Simulation summary

ordered Si1.5Ge0.5C (P3m1), antimony substituting for germanium, site fraction 1/4
functional: DFT-PBEsol
remark: doubtful
substitution energy: 1.55 eV

LiAlO2 (P41212), Na substituting for Li, 1 in 8
functional: DFT-PBEsol
substitution energy: 1.02 eV

ordered Ga0.2Al0.8N (R3m), tin substituting for gallium, site fraction 1/4
functional: PET-OMat-S (machine-learned potential)
substitution energy: 2.10 eV

α-Ge3N4, carbon substituting for nitrogen (site 1 of 4), site fraction 1/16
functional: SevenNet-l3i5 (machine-learned potential)
substitution energy: 2.16 eV

Lu4P2S3 (P-6m2), silicon substituting for phosphorus (site 2 of 2), site fraction 1/6
functional: PET-OMat-S (machine-learned potential)
substitution energy: 1.59 eV

GeSi5 (P-1), antimony substituting for germanium, site fraction 1/4
functional: optB88-vdW
substitution energy: 1.19 eV

Li6O2ClBr (P4/mmm), Ni substituting for Li (site 2 of 3), 1 in 18
functional: DFT-r2SCAN
substitution energy: 3.07 eV

Ga4NPAs2 (I-4), silicon substituting for nitrogen, site fraction 1/4
functional: SevenNet-l3i5+D3(BJ) (machine-learned potential)
substitution energy: 0.61 eV

ordered TiSe0.5S0.5 (Pmm2), bromine substituting for sulfur, +1.2% in-plane biaxial strain, (010)-oriented (hexagonal parent {11-20}), doping level 1 in 8
functional: DFT (LDA)
substitution energy: 1.93 eV

Se (Pbam), substitutional chlorine, site fraction 1/32
functional: PET-MAD-S 1.6 (machine-learned potential)
remark: doubtful: it relaxed to a cell whose proportions differ from the given one's by over 8%
substitution energy: -0.34 eV

Ti2Pt2GeSi (P-4m2), As substituting for Ge, 1 in 4
functional: DFT-PBE
substitution energy: 0.80 eV

cubic La2O3 (Ia-3), Zr substituting for La (site 2 of 2), 1 in 16
functional: DFT-PBEsol
remark: doubtful: it includes the strain energy of another functional's geometry
substitution energy: 1.20 eV